Computed values

1. SrCa2AuN (P4/mmm): r2SCAN meta-GGA bare plasma frequency ω_pl 3.32 eV, root-mean-square Fermi velocity 4.58 ×10⁵ m/s, resistivity–mean free path product (ρλ) 22.6 ×10⁻¹⁶ Ω m², min. plasma freq. 3.28 eV, largest intraband plasma frequency 3.41 eV, best-axis ρλ 21.8 ×10⁻¹⁶ Ω m²
2. Ag7VF12 (R-3): r2SCAN meta-GGA ab-plane hole mass 2.5 m_e, effective mass of holes in the c direction 6.6 m_e
3. Ba2SnSe3F2 (Pnma), at 300 K: r2SCAN+rVV10 wavenumber below which vibrational modes carry 50% of the heat current 36 cm-1, wavenumber below which vibrational modes carry 90% of the heat current 91 cm-1
4. PbGe2O6 (P-31m), (10-11) surface: r2SCAN meta-GGA surface energy σ 1.13 J m-2
5. Ti2NiAl3 (R-3m), keeping the Hf2NiAl3 lattice: TM near-Fermi-level density of states (DOS, window half-width ≈ 0.2 eV) 1.067 states/eV per atom, maximum atom-resolved spin moment 0.005 μB
6. Ba3Ho4O9 (R32): r2SCAN meta-GGA clamped-ion dielectric permittivity ε(∞) 3.93, optical refractive index 1.98, optical anisotropy Δn 0.029, below-gap reflectance 0.108, α_el 31.6 Å³ per formula unit, highest LO frequency of the IR-active modes 679 cm-1
7. C3H7MnNO6 (Pna21): r2SCAN+U+rVV10 effective mass of electrons 7.00 m_e
8. CmNiPb (Pnma): r2SCAN meta-GGA magnitude of the Cm spin magnetic moment with spin-orbit coupling 6.68 μB
9. Mg2ZrCo9 (R-3m): r2SCAN meta-GGA electric field gradient (EFG) V_zz at magnesium nuclei 0.05 ×10²¹ V/m², EFG asymmetry parameter η at the Mg site 0.00, magnitude of the Mg quadrupole coupling constant 0.260 MHz, highest Mg NQR frequency 0.078 MHz, electric field gradient (EFG) V_zz at zirconium nuclei 9.27 ×10²¹ V/m², EFG asymmetry parameter η at the Zr site 0.00
10. SrHo2O4 (Pnma): r2SCAN+rVV10 (remark: 4f moments left out) net magnetic moment μ 0.00 μB per atom
11. LaTaS4 (I41/amd), electrons as charge carriers: HSE06 + spin-orbit coupling Seebeck coefficient S at T = 900 K and doping concentration 1e+18 cm⁻³ -599 μV/K, Seebeck coefficient S at T = 900 K and doping concentration 1e+19 cm⁻³ -402 μV/K, Seebeck coefficient S at T = 900 K and doping concentration 1e+20 cm⁻³ -213 μV/K, Seebeck coefficient S at T = 900 K and doping concentration 1e+21 cm⁻³ -61 μV/K
12. anatase-type TaNO, under biaxial strain of -1.5% in the (001) plane: DFT (PBEsol) minimum optical phonon frequency ω_min at the Γ point (imaginary modes negative) 108.7 cm-1
13. AgZn(SO4)2 (C2/m): r2SCAN meta-GGA electron effective mass at 4° from the normal to the bc plane 2.3 m_e, electron mass parallel to the b-axis 3.3 m_e, m_e* at 4° from c 18 m_e
14. La9Ni5O19 (Fmm2): r2SCAN+U B/G 2.19, speed of longitudinal sound waves 5.71 km/s, shear wave velocity 3.04 km/s, v_m 3.40 km/s, θ_Debye 417 K, minimum lattice thermal conductivity 1.1 W m-1 K-1
15. CsTmSiS4 (P212121), at T = 300 K: r2SCAN+rVV10 median group velocity v_g of the heat carriers in the direction of maximum thermal conductivity 1.2 km/s, median lifetime of phonons carrying heat along the best-conducting direction 7.5 ps
16. Sc3Zr3RuBi2 (P-62m): r2SCAN meta-GGA volume 23.1 Å³ per atom
17. Mn3Pt4Au (Pmmm): r2SCAN meta-GGA distance between the nearest manganese and platinum atoms 2.70 Å, distance between the nearest platinum and gold atoms 2.75 Å
18. Co2Pd3Ni4 (C2/m): EAM (force field) Hill shear modulus 51.04 GPa, E_VRH 138.2 GPa, ν (Hill average) 0.354, longitudinal sound velocity v_l (polycrystalline) 4.770 km/s, v_t (polycrystal) 2.267 km/s, Debye temperature from elastic constants 327.3 K
19. BaAg2(CO3)2 (P-3): r2SCAN meta-GGA r²SCAN energy gap without spin-orbit interaction 2.81 eV
20. Y4Al2O9 (P21/c), Y vacancy, site 4e at 0.41 0.63 0.06, in the growth that favours it most: r2SCAN with HSE06 band edges midgap formation energy 1.93 eV
21. Rb2RhO4 (C2/m): r2SCAN meta-GGA spacing between the uppermost valence band and the next one of like spin 0.00 eV
22. MgCd3Te4 (P-43m), (100) face, terminated by half a layer of Cd over 2 Te: r2SCAN+rVV10 change in distance of the outermost Cd atoms from the slab midplane on relaxation -1.52 Å
23. AcCuF6 (C2/m), under an applied pressure of 10 GPa: r2SCAN+rVV10 net magnetic moment μ 0.00 μB per atom
24. CaSO (Imm2): DSH calculated minimum direct energy gap 4.344 eV